DFT results

r2SCAN+rVV10 with HSE06 band edges run on δ-germanium disulphide [I4_1/acd], Sb_Ge, defect formation energy minimized over growth conditions finished: defect formation energy at the valence band maximum (q = +1) = -0.27 eV, defect formation energy at the valence band maximum (q = 0) = 1.44 eV, defect formation energy at the valence band maximum (q = -1) = 3.43 eV